DFT results

According to r²SCAN+U, Ag2ZnNiF6 [P-1] has a K_0 of 100 GPa.

According to DFT (PBEsol), Ba6NiIn2 [P-62m] has a K_0 of 17 GPa.

At the r²SCAN+rVV10 level, α-hafnium nitride bromide shows a K_0 of 46 GPa.

At the r²SCAN+rVV10 level, InP (indium phosphide) shows a K_0 of 71 GPa. Measurements on InP (F-43m) find a bulk modulus of 71.1 GPa (zincblende, 300 K, derived from measured elastic constants, ultrasonic wave velocity).

According to PET-OMat-S (machine-learned potential), ordered FeSi0.5Ge0.5 [P4/mmm] has a K_0 of 211 GPa.

According to r²SCAN+U, BiMnWO6 [Cc] has a K_0 of 81 GPa.

According to r²SCAN+rVV10, AgMgGaTe3 [Cc] has a K_0 of 44 GPa.

According to r2SCAN meta-GGA, Pd2InSb [P-6m2] has a K_0 of 115 GPa.

At the r2SCAN meta-GGA level, Li7Pb2 [P-3m1] shows a K_0 of 26 GPa.

At the r2SCAN meta-GGA level, La2Ni3RuGa4 [P-4m2] shows a K_0 of 112 GPa.

According to DFT (PBEsol), Al3AsSb2 [P6_3mc] has a K_0 of 58 GPa.

At the r2SCAN meta-GGA level, Fe5Ir7 [Cmmm] shows a K_0 of 263 GPa.

At the r2SCAN meta-GGA level, Ba2Sr2As2O [I4/mmm] shows a K_0 of 47 GPa.

According to r2SCAN meta-GGA, Ti2VCo [P4/mmm] has a K_0 of 128 GPa.

At the r2SCAN meta-GGA level, Ca2GaRhO6 [P21/c] shows a K_0 of 177 GPa.

At the r2SCAN meta-GGA level, CaMg2Se3 [Immm] shows a K_0 of 60 GPa.

At the MACE-MPA-0+D3(BJ) (machine-learned potential) level, In5GaAsP3Sb2 [P1] shows a K_0 of 59 GPa.

According to r2SCAN meta-GGA, SrMg5Zn2 [Immm] has a K_0 of 38 GPa.

According to r2SCAN meta-GGA, LaNiGa6 [P4/mmm] has a K_0 of 90 GPa.

According to r2SCAN meta-GGA, SrLaIn2 [P4/mmm] has a K_0 of 41 GPa.

At the r2SCAN meta-GGA level, CsCl-type CaTl [Pm-3m] shows a K_0 of 37 GPa.

According to r2SCAN meta-GGA, Mg3Au [P6_3/mmc] has a K_0 of 64 GPa.

At the r2SCAN meta-GGA level, Sc4Sb2AsTe [P2/m] shows a K_0 of 75 GPa.

At the r2SCAN meta-GGA level, Ti3Fe8Pt [P3m1] shows a K_0 of 154 GPa.